Computed values

| formula | theory | remark | total thermal conductivity κ_tot at 100 K [W/(m K)] | total thermal conductivity κ_tot at 150 K [W/(m K)] | total thermal conductivity κ_tot at 200 K [W/(m K)] | total thermal conductivity κ_tot at 250 K [W/(m K)] | total thermal conductivity κ_tot at 400 K [W/(m K)] | total thermal conductivity κ_tot at 500 K [W/(m K)] |
|---|---|---|---|---|---|---|---|---|
| amorphous Mo47N33Ti20 | r²SCAN | a learned potential made the glass; this method failed its lab check | 1.76 | 2.51 | 3.21 | 3.89 | 5.87 | 7.19 |
| Ta3Si2 glass | r²SCAN | a learned potential made the glass; this method failed its lab check | 1.63 | 2.30 | 2.95 | 3.59 | 5.52 | 6.83 |